First-principles data

At the r2SCAN meta-GGA level, FeSe (P63/mmc) (remark: other calculations of this phase find no net moment) shows a total magnetic moment of 2.54 μB/formula unit.
At the r2SCAN+rVV10 level, tetragonal CuAg$_{2}$SbTe$_{4}$ (I$\bar{4}$2m, #121) shows a total magnetic moment of 0.00 μB/formula unit.
At the HSE06 hybrid DFT level, trigonal Eu$_{2}$O$_{2}$Se (P$\bar{3}$m1, #164) shows a total magnetic moment of 12.0 μB/formula unit.
According to EV93, Fe3Mn2Pt4Ni3 (P2/m) (remark: not the ground state) has a total magnetic moment of 18.91 μB/formula unit.
At the r2SCAN+rVV10 level, monoclinic Au$_{2}$TeS$_{2}$ (P2/c, #13) shows a total magnetic moment of 0.00 μB/formula unit.
At the DFT (PBE) level, rhombohedral MnFeBiSrO$_{6}$ (R3, #146) shows a total magnetic moment of 8.0 μB/formula unit.
At the DFT (PBEsol) level, orthorhombic Cu$_{2}$SnCdO$_{4}$ (Pmm2, #25) (remark: another spin order may be lower) shows a total magnetic moment of 0.75 μB/formula unit.
At the r2SCAN+U+rVV10 level, monoclinic V$_{2}$CsCl$_{8}$ (C2/m, #12) shows a total magnetic moment of 3.00 μB/formula unit.
According to r2SCAN meta-GGA, tetragonal Pd$_{3}$Ti (I4/mmm, #139) has a total magnetic moment of 0.00 μB/formula unit.
According to r2SCAN meta-GGA, Zr5Mn4Ni (P4/mmm) has a total magnetic moment of 0.57 μB/formula unit.
According to r2SCAN+rVV10, trigonal CS$_{2}$O$_{3}$F$_{2}$ (P3$_{1}$21, #152) has a total magnetic moment of 0.00 μB/formula unit.
At the DFT (PBEsol) level, ErScAuGa (F-43m) (remark: another spin order may be lower) shows a total magnetic moment of 2.60 μB/formula unit.
According to r2SCAN meta-GGA, Hf5Fe2Cu (P4mm) has a total magnetic moment of 0.07 μB/formula unit.
At the HSE06 hybrid DFT level, trigonal RbCsGeF$_{6}$ (P3m1, #156) shows a total magnetic moment of 0.00 μB/formula unit.
At the r2SCAN meta-GGA level, cubic CuFe$_{31}$ (Fm$\bar{3}$m, #225) shows a total magnetic moment of 82.32 μB/formula unit.
At the TASK level, hexagonal AlPd$_{3}$CoNi (P$\bar{6}$m2, #187) (remark: another spin order may be lower) shows a total magnetic moment of 2.93 μB/formula unit.
According to r2SCAN+U, BeAl2TiO6 (Pnma) has a total magnetic moment of 0.00 μB/formula unit.
According to r2SCAN meta-GGA, rhombohedral Al$_{6}$Co (R$\bar{3}$m, #166) (remark: another spin order may be lower) has a total magnetic moment of 0.79 μB/formula unit.
At the SCAN level, Heusler Rh2MnGe (Fm-3m) shows a total magnetic moment of 5.02 μB/formula unit.
According to revTPSS, orthorhombic CoYSi$_{2}$ (Cmcm, #63) has a total magnetic moment of 0.00 μB/formula unit.
At the r2SCAN meta-GGA level, LiScO2 (Fd-3m) shows a total magnetic moment of 0.00 μB/formula unit.
At the r2SCAN+rVV10 level, Sc3Si4Bi3 (P4/mmm) (remark: the magnetic order is undecided) shows a total magnetic moment of 0.00 μB/formula unit.
At the r2SCAN meta-GGA level, monoclinic SnV$_{2}$MnO$_{6}$ (P2$_{1}$/m, #11) (remark: another spin order may be lower) shows a total magnetic moment of 1.0 μB/formula unit.
According to r2SCAN+rVV10, Al2GeSe (I-42d) has a total magnetic moment of 0.00 μB/formula unit.
At the DFT (PBEsol) level, MnCrPt6 (P4/mmm) (remark: other calculations of this phase find no net moment) shows a total magnetic moment of 6.73 μB/formula unit.
According to r2SCAN+rVV10, tetragonal SnIn$_{2}$MgAs$_{4}$ (I$\bar{4}$2m, #121) has a total magnetic moment of 0.00 μB/formula unit.
According to DFT (PBE), tetragonal Cu$_{2}$La$_{5}$O$_{10}$ (I4/mmm, #139) has a total magnetic moment of 0.86 μB/formula unit.
According to r2SCAN meta-GGA, monoclinic PdFe$_{3}$Sb$_{8}$ (P2/m, #10) (remark: the magnetic order is undecided) has a total magnetic moment of 0.00 μB/formula unit.
According to DFT (PBEsol), cubic MnFe (Pm$\bar{3}$m, #221) (remark: other calculations of this phase find no net moment) has a total magnetic moment of 3.02 μB/formula unit.
According to r2SCAN+D4, trigonal GaNH$_{2}$ (P3m1, #156) has a total magnetic moment of 0.00 μB/formula unit.
At the r2SCAN meta-GGA level, tetragonal BaGdCuO$_{5}$B (P4bm, #100) shows a total magnetic moment of 0.00 μB/formula unit.
According to r2SCAN+rVV10, Ti3CTe (Imma) has a total magnetic moment of 0.00 μB/formula unit.